Compound  Symmetry  System  Functional  Remark  Result  measured
La4Ni2HfTiO12  P-1  -  r²SCAN+U  -  formation energy per atom -3.3 eV per atom  -
Al2 S2 Se2 Zn1  C2, monoclinic  -  r²SCAN  -  cell volume per atom 23 Å³ per atom  -
YVPt2Sn2  Pmn21  -  r²SCAN  -  nearest-neighbour bond length d(V–Pt) 2.46 Å; nearest-neighbour bond length d(Pt–Sn) 2.62 Å; nearest-neighbour bond length d(Y–Pt) 2.83 Å  -
Ni1 Pd1 Se6 Tc1  P312, trigonal  -  HSE06  -  calculated band gap 0.0 eV  -
Ba2 P2 Se6  R-3, rhombohedral  -  r²SCAN+rVV10  -  mean net atomic charge of Ba from Bader analysis 1.53 e; mean net atomic charge of P from Bader analysis 0.42 e; mean net atomic charge of Se from Bader analysis -0.65 e  -
FePt6Al  P4/mmm  -  r²SCAN  -  plasma energy 4.08 eV; Fermi-surface rms average of vF 3.73 ×10⁵ m/s; ρ0λ product 11.8 ×10⁻¹⁶ Ω m²; smallest intraband plasma frequency 4.02 eV; largest intraband plasma frequency 4.10 eV; resistivity–mean free path product along the best axis 11.5 ×10⁻¹⁶ Ω m²  -
F3 K2 Na1  I4/mmm, tetragonal  -  HSE06+BSE  -  binding energy Eb of the lowest-energy direct exciton 1.891 eV; lowest dipole-allowed exciton energy 6.136 eV; refractive index at 589 nm including excitonic effects 1.462  -
interfacial arsenic impurity on silicon lattice sites, NiSi(001) on Si(001)  -  1.12×10¹⁴ per cm²  HSE06  the contact is strongly strained; the reference site may not be converged; an idealized interface; the same calculation in r2SCAN failed its lab check  E_seg (from bulk Si) -0.94 eV; energy to transfer the dopant from the NiSi interior to the interface -1.08 eV; dopant energy difference (NiSi interior minus Si interior) 0.14 eV  -
Al3 Cd2 V1 Zn1  C2/m, monoclinic  -  SevenNet-l3i5 (machine-learned potential)  -  cell volume per atom 18 Å³ per atom  -
Ge1 Mn1 Te4 Tl2  I-42m, tetragonal  -  r²SCAN+rVV10  -  11 component of the elastic stiffness tensor in Voigt notation 40.4 GPa; 12 component of the elastic stiffness tensor in Voigt notation 19.1 GPa; 13 component of the elastic stiffness tensor in Voigt notation 18.3 GPa; 33 component of the elastic stiffness tensor in Voigt notation 60.4 GPa; 44 component of the elastic stiffness tensor in Voigt notation 15.3 GPa; 66 component of the elastic stiffness tensor in Voigt notation 13.1 GPa  -
TaCo2B3  Pnma  -  r²SCAN  -  density ρ 10.38 g/cm³; formation energy ΔEcp relative to the most competing phases 11 meV per atom; atomisation energy per atom 6.47 eV per atom; DOS(EF) 0.34 per eV per atom  -
tetragonal BaTiO3  -  on the r2SCAN structure  HSE06  -  calculated direct band gap 3.77 eV  smallest direct gap = 3.13 eV (tetragonal, single crystal, 298 K, from k^2 extrapolation, optical absorption edge)
Hg4 Mg1 Te5  I-4m2, tetragonal  -  r²SCAN+rVV10  -  mean net atomic charge of Mg from Bader analysis 1.60 e; mean net atomic charge of Hg from Bader analysis 0.17 e; mean net atomic charge of Te from Bader analysis -0.46 e  -
orthorhombic La2TiO5  -  at 300 K  r²SCAN  -  lattice thermal conductivity κL 2.8 W m-1 K-1; κL (isotopically pure) 2.8 W m-1 K-1; lattice thermal conductivity at a crystallite size of 100 nm 2.2 W m-1 K-1; lattice component of thermal diffusivity 1.3 mm²/s; CV/V 2.15 MJ/(m³ K); heat-capacity-weighted mean anharmonic linewidth relative to frequency (%) 4.5  -
Bi1 In2 O6 Sc1  R3, rhombohedral  -  r²SCAN  -  K/G 2.72; vl 5.69 km s⁻¹; transverse sound velocity 2.83 km s⁻¹; average acoustic velocity 3.17 km s⁻¹; TD 399 K; κL,min 1.1 W m-1 K-1  -
Mn3 O8 Pd1  R-3m, rhombohedral  at 300 K  r²SCAN+U+rVV10  -  median mean free path of heat carriers 120 nm; median group velocity of heat-carrying phonons 4.5 km s⁻¹; median lifetime of heat-carrying phonons 23 ps  -
Al1 In1 Se4 Zn1  I-4, tetragonal  -  r²SCAN  -  powder SHG coefficient 21.2 pm/V; largest nonlinear optical coefficient d with fundamental and second harmonic polarised in the same direction 29.0 pm/V; Miller's ratio 0.148 pm/V  -
Ba3 O12 Pb2 Sr1 Ti2  R-3, rhombohedral  partner: Ag(001)  r²SCAN  -  W_adh with Ag(001) (DFT, r²SCAN) 1.14 J m⁻²; Wad/W_coh with Ag(001) (r2SCAN) 0.57  -
Ti4Sn2N  I4/mmm  -  r²SCAN  -  volume-normalized absorption cross section of a small nanosphere in water (400–700 nm) 14 μm²/μm³; volume-normalized absorption cross section of a small nanosphere in water (700–1350 nm) 6.0 μm²/μm³  -
Zr4CNS2  P-3m1  -  r²SCAN  -  bulk elastic modulus 174 GPa  -
Ge2 Nb1  I4/mmm, tetragonal  elements: metals  r²SCAN  -  formation energy of the most stable exchange antisite pair 2.99 eV  -
hexagonal BN  -  neutral vacancy on the N sublattice, N-rich  r²SCAN+rVV10  -  defect formation energy without geometry optimisation 8.59 eV; total magnetic moment change ΔM 1 μB  -
β-AlF3  -  at 300 K  r²SCAN  -  lattice thermal conductivity κL 11 W m-1 K-1; κL (isotopically pure) 11 W m-1 K-1; lattice thermal conductivity at a crystallite size of 100 nm 8.8 W m-1 K-1; lattice component of thermal diffusivity 4.4 mm²/s; CV/V 2.51 MJ/(m³ K); heat-capacity-weighted mean anharmonic linewidth relative to frequency (%) 1.2  AlF3 (phase not stated): thermal conductivity = 0.31 W/(m K) (cross-plane, 0.194-0.544 um film on sapphire)
Ba2MgAgAu  P4/nmm  -  r²SCAN  -  ε″ (interband, 0.5 eV) 58; ε″ (interband, 0.75 eV) 39; ε″ (interband, 1 eV) 31; ε″ (interband, 1.25 eV) 25; ε″ (interband, 1.5 eV) 21; ε″ (interband, 2 eV) 8.4  -
SrIn0.25Y1.75O4  Pnma  random alloy  r²SCAN  -  cell volume per atom 14 Å³ per atom  -
cubic lead sulfide (111) covered by orthorhombic strontium metavanadate (100)  -  -  r²SCAN+rVV10  -  interfacial work of separation 0.246 J m⁻²; shortest nearest-neighbor distance across the interface 2.67 Å; interfacial dipole 2.20 eV  -
A15 Fe  -  -  r²SCAN  -  ε″ (interband, 3 eV) 15; ε″ (interband, 5 eV) 5.5  -
BaTi3Bi4  Fmmm  -  r²SCAN+rVV10  -  real part of the relative permittivity at 633 nm -0.09; imaginary dielectric function ε2(633 nm) 19  -
Al1 B6 O18 Sc1 Sr6  R-3, rhombohedral  at 300 K  r²SCAN  -  frequency below which phonons contribute 50% of κL 62 cm^-1; frequency below which phonons contribute 90% of κL 160 cm^-1  -
Bi10 Mo3 O24  C2, monoclinic  C substituting for O, site 4c at 0.18 0.14 0.84  r²SCAN with HSE06 band edges  further charges may be stable  transition level (+4/+2) above Ev 2.21 eV; transition level (+4/+2) below Ec 1.60 eV; transition level (+2/-2) above Ev 2.22 eV; transition level (+2/-2) below Ec 1.60 eV  -
Ga1 Ge1 Ti2  P63/mmc, hexagonal  -  MS2  -  calculated band gap 0.0 eV  -
Au1 Mg4 Sr1  Pmma, orthorhombic  -  r²SCAN  -  11 component of the elastic stiffness tensor in Voigt notation 54.8 GPa; 12 component of the elastic stiffness tensor in Voigt notation 34.1 GPa; 13 component of the elastic stiffness tensor in Voigt notation 25.2 GPa; 22 component of the elastic stiffness tensor in Voigt notation 61.2 GPa; 23 component of the elastic stiffness tensor in Voigt notation 27.4 GPa; 33 component of the elastic stiffness tensor in Voigt notation 59.4 GPa  -